compound; space group; case; functional; remark; result; observed
NiGe on Ge (110); -; -; r²SCAN with HSE06 band edges; -; "electron barrier 0.57 eV; hole barrier 0.09 eV"; NiGe on Ge: Schottky barrier for electrons 0.56 eV (n-type Ge, low-temperature diode measurements, Arrhenius thermionic emission), Schottky barrier for holes 0.49 eV (film, 298 K, sulfur-segregated interface, approximate, I-V thermionic emission)
monoclinic Cd3Mg3S4Te2; Cm, monoclinic; substitutional In impurity at the Mg site (site 1 of 3), substitution level 1/9; MS-B86bl; doubtful: it includes the strain energy of another functional's geometry; substitution energy 2.53 eV; -
Ba2PbB2S6; C2/m; -; r²SCAN+rVV10; -; distance to the next valence band 0.82 eV; -
rhombohedral Ca2O6SnTa; R3, rhombohedral; -; MACE-MPA-0 (machine-learned potential); without LO-TO splitting; highest zone-center phonon frequency 700 cm⁻¹; -
LaNiSb2; P4/nmm; -; r²SCAN; -; "interband ε2 (3 eV) 10; interband ε2 (5 eV) 9.9"; -
orthorhombic Nb3Sn2Ta3; Pmm2, orthorhombic; -; r²SCAN; -; "colour CIELAB (L*) 79; colour CIELAB (a*) 0.00; colour CIELAB (b*) 3; colour CIELAB (C*) 3"; -
monoclinic Cd3SeTe2; Cc, monoclinic; Te-on-Se antisite, defect formation energy minimized over growth conditions; r²SCAN+rVV10 with HSE06 band edges; -; formation energy with Fermi level at valence band top (charge 0) 0.04 eV; -
SrEuAu2P2; P-3m1; -; r²SCAN; -; volume 22.6 Å³ per atom; -
AcMnO2S; Cmcm; -; r²SCAN; -; net magnetic moment 0.00 μB per atom; -
AgZn3GaS5; P1; Ag vacancy, site 1a at 0.5 0.13 0.4, in the growth that favours it most; r²SCAN with HSE06 band edges; further charges may be stable; formation energy with Fermi level in mid gap 0.13 eV; -
hexagonal Pb3SiZr5; P63/mcm, hexagonal; -; r²SCAN; -; formation energy -0.57 eV per atom; -
orthorhombic LiO4PRb2; Cmc21, orthorhombic; -; r²SCAN; -; "largest Pockels coefficient 1.45 pm/V; largest n3r 5.54 pm/V; largest n3r over the permittivity along the field 0.89 pm/V"; -
rhombohedral AlCu2O4Sc; R-3m, rhombohedral; (2+2) SL; GGA-PBEsol; -; formation energy -2.23 eV per atom; -
monoclinic GeRb2Se3; C2/m, monoclinic; hole-type charge carriers; r²SCAN with spin–orbit coupling; -; "highest power factor over relaxation time (300 K) 9.7 ×10¹⁰ W/(m K² s); highest power factor over relaxation time (600 K) 13 ×10¹⁰ W/(m K² s); highest power factor over relaxation time (900 K) 13 ×10¹⁰ W/(m K² s)"; -
NiGa; P6/mmm; -; r²SCAN; -; "permittivity at 633 nm (ε1) -8.1; permittivity at 633 nm (ε2) 19"; -
monoclinic Nb2PdSe6; C2/m, monoclinic; -; vdW-DF-cx; -; density of states within about 0.2 eV of the Fermi level 0.546 states/eV per atom; -